Calculated properties

NiInSn in R-3m | r2SCAN | total magnetization 0.00 μB per formula unit
LiMn6O12 in P2/m | HSE06 (remark: the magnetic order is undecided) | total magnetization 7.00 μB per formula unit
MnPd6Zn3 in P21/m | r2SCAN | total magnetization 0.00 μB per formula unit
NaScGaZr2N5 in P3m1 | r2SCANh | total magnetization 0.00 μB per formula unit
FeNb2O7 in P-1 | r2SCAN+U+rVV10 | total magnetization 0.00 μB per formula unit
V2GeO4F2 in Pnma | HSEsol (remark: other calculations of this phase find no net moment) | total magnetization 4.00 μB per formula unit
RhSiI in P4/nmm | optB86b-vdW | total magnetization 0.00 μB per formula unit
La4CoGa2 in P21/m | r2SCAN | total magnetization 0.51 μB per formula unit
Sc2Cu3Sb3 in Imm2 | r2SCAN | total magnetization 0.00 μB per formula unit
Ce3Pd3Bi4 in I-43d | vdW-DF-cx | total magnetization 0.00 μB per formula unit
silicon dichloride in Pnma | r2SCAN+rVV10 | total magnetization 0.00 μB per formula unit
Ti2CuZn in Fm-3m | r2SCAN | total magnetization 1.67 μB per formula unit
Hf8Ta4C7N4 in P3m1 | r2SCAN | total magnetization 0.00 μB per formula unit
Nb31CrGe15B in Cm | r2SCAN | total magnetization 0.00 μB per formula unit
CsTaS3 in P212121 | r2SCAN+rVV10 | total magnetization 0.00 μB per formula unit
aluminum metaborate in P63/mmc | PBE | total magnetization 0.00 μB per formula unit
TiNb3S8 in R3m | PBEsol+SOC (remark: another spin order may be lower) | total magnetization 0.92 μB per formula unit
CuGa3P2S2 in P-4m2 | r2SCAN | total magnetization 0.00 μB per formula unit
Pd2Co3 in C2/m | RPBE (remark: another spin order may be lower) | total magnetization 5.96 μB per formula unit
Li6Sr2PbO6 in R-3 | PBEsol | total magnetization 0.00 μB per formula unit
Pt2GaSi2 in P63/mmc | r2SCAN | total magnetization 0.00 μB per formula unit
Mg2CdTeSe2 in Cmc21 | r2SCAN+rVV10 | total magnetization 0.00 μB per formula unit
W4ReS9Te in Cm | rVV10 (remark: another spin order may be lower) | total magnetization 0.73 μB per formula unit
Ni2PtO4 in Cmmm | r2SCAN+U | total magnetization 0.00 μB per formula unit